Simulation summary

With r²SCAN+DMFT at 600 K with a fixed double counting, we obtain for Ti4Ge3Si [P2_1/m] a magnetic-ion share of the DMFT DOS at the gap edge where that share is smaller (0 if gapless or if a wide band sets the gap) of 0.00 % and an electronic heat capacity coefficient by DMFT of 4.72 mJ/(mol K²). With PBEsol+DMFT at 600 K with a fixed double counting, we obtain for TiGeSi [Cmcm] (double counting: fixed, bands: pbesol, kelvin: 600) a magnetic-ion share of the DMFT DOS at the gap edge where that share is smaller (0 if gapless or if a wide band sets the gap) of 0.00 % and an electronic heat capacity coefficient by DMFT of 2.4 mJ/(mol K²). With PBEsol+DMFT at 600 K with a fixed double counting, we obtain for V6InSn [Amm2] a magnetic-ion share of the DMFT DOS at the gap edge where that share is smaller (0 if gapless or if a wide band sets the gap) of 0.00 % and an electronic heat capacity coefficient by DMFT of 37.6 mJ/(mol K²). With r²SCAN+DMFT at 600 K with a fixed double counting, we obtain for YNiAl5 [Cmcm] (double counting: fixed, bands: r2scan, kelvin: 600) a magnetic-ion share of the DMFT DOS at the gap edge where that share is smaller (0 if gapless or if a wide band sets the gap) of 0.00 % and an electronic heat capacity coefficient by DMFT of 8.82 mJ/(mol K²).